Compound & Symmetry & Method & Result \\
\hline
tetragonal NbRbO₃ & P4mm, tetragonal & DD-RSH-CAM & theoretical energy gap 4.5 eV \\
bilayer with LaOCl on top of WSi₂N₄ & - & HSE06 with r²SCAN's spin-orbit shift & theoretical Eg(bottom layer) 2.73 eV; theoretical Eg(top layer) 5.90 eV \\
tetragonal ZnCo₄V₃ & P4/mmm, tetragonal & r2SCAN & reflectance (λ = 450 nm) 60 %; reflectance (λ = 550 nm) 57 %; reflectance (λ = 633 nm) 61 %; reflectance (λ = 650 nm) 60 % \\
tetragonal Al₅CrZr & P4/mmm, tetragonal & r2SCAN & plasma energy 4.89 eV; rms electron group velocity at EF 6.65 ×10⁵ m/s; ρ0 × λ 14.4 ×10⁻¹⁶ Ω m²; plasma frequency along the direction where it is lowest 4.74 eV; ωp,max 5.17 eV; resistivity × MFP along the best axis 12.5 ×10⁻¹⁶ Ω m² \\